Computed values

| Compound | Space group | System | Functional | Remark | Result |
|---|---|---|---|---|---|
| HgKRbO | Imm2, no. 44 | - | r2SCAN+rVV10 | - | atomic volume 28.6 Å³ per atom |
| C4H9N7 | P21/m | - | r2SCAN+rVV10 | - | n(C 2p) per atom summed over filled states 2.8; mean energy of the filled carbon 2p states measured from the valence band edge -3.91 eV; n(H 1s) per atom summed over filled states 0.6; mean energy of the filled hydrogen 1s states measured from the valence band edge -5.76 eV; n(N 2p) per atom summed over filled states 3.5; mean energy of the filled nitrogen 2p states measured from the valence band edge -3.77 eV |
| Cm2Zr2O7 | Fd-3m, no. 227 | - | DFT (r2SCAN) | - | incompressibility 175 GPa |
| NbV2Ir3 | P4/mmm | - | DFT (r2SCAN) | - | product of resistivity and electron mean free path along the least favourable axis 11.9 ×10⁻¹⁶ Ω m²; transport spin polarization 4 % |
| C16 NiZr2 | I4/mcm, no. 140 | uniaxially strained by +1.5% along [110] | DFT (PBEsol) | - | wavenumber of the lowest-lying optical phonon at the Brillouin zone centre (negative if imaginary) 124.5 1/cm |
| 3R-RhAgO2 | - | - | DFT (PBEsol) | - | total magnetic moment per atom 0.00 μB per atom |
| HgFr2I4 | P21/m, no. 11 | - | r2SCAN+rVV10 | - | Hg–I nearest-neighbor distance 2.78 Å; Fr–I nearest-neighbor distance 3.84 Å |
| InCo2Nb2Sb | I-42d, no. 122 | - | r2SCAN + spin-orbit coupling | The undoped crystal's own electrons and holes change the coefficient by 10 μV/K or more up to 10¹⁹ per cm³ at 900 K, and the second set's often at heavier doping and lower temperature too. Those values hang on the gap, and on giving electrons and holes the same relaxation time. HSE06 gives these bands a gap of 0.89 eV | intrinsic a-axis conductivity per unit relaxation time (σ_a/τ) at T = 600 K 0.0052 ×10¹⁸ per Ω m s; intrinsic a-axis conductivity per unit relaxation time (σ_a/τ) at T = 900 K 0.12 ×10¹⁸ per Ω m s; intrinsic c-axis conductivity per unit relaxation time (σ_c/τ) at T = 600 K 0.0021 ×10¹⁸ per Ω m s; intrinsic c-axis conductivity per unit relaxation time (σ_c/τ) at T = 900 K 0.053 ×10¹⁸ per Ω m s |
| In3MgSr2 | Cm, no. 8 | - | DFT (r2SCAN) | - | absorptive part of the interband relative permittivity at 3 eV 12; absorptive part of the interband relative permittivity at 5 eV 3.5 |
| CuPt2Pd2 | Immm, no. 71 | - | DFT (r2SCAN) | - | total magnetic moment per atom 0.17 μB per atom |
| TbCu4Au | F-43m | - | SevenNet-0 (machine-learned potential) | - | ΔH_f -0.34 eV/atom |
| TiScNa2Se4 | P2/m, no. 10 | - | hybrid DFT (HSE06) | - | largest local magnetic moment (spin contribution) 0.894 Bohr magnetons |
| CdSnAsP | I212121 | - | r2SCAN+rVV10 | - | principal component of the electric field gradient at the cadmium site -3.52 ×10²¹ V/m²; (V_xx − V_yy)/V_zz at the Cd site 0.10; principal component of the electric field gradient at the tin site 1.02 ×10²¹ V/m²; (V_xx − V_yy)/V_zz at the Sn site 0.80; principal component of the electric field gradient at the arsenic site -15.3 ×10²¹ V/m²; (V_xx − V_yy)/V_zz at the As site 0.72 |
| Cu2CdSnTe2S2 | Fmm2 | - | r2SCAN+rVV10 | - | total magnetic moment per atom 0.00 μB per atom |
| W2U11Li8Na2O44 | P-1, no. 2 | - | DFT (r2SCAN) | - | effective hole mass along a direction 2° from the a axis 3.9 mₑ; effective mass of holes at 11° to the ab-plane normal 7.0 mₑ |
| Mn6Ge2CN | P-4m2 | - | DFT (r2SCAN) | - | density of electronic states at ε_F 0.35 per eV per atom |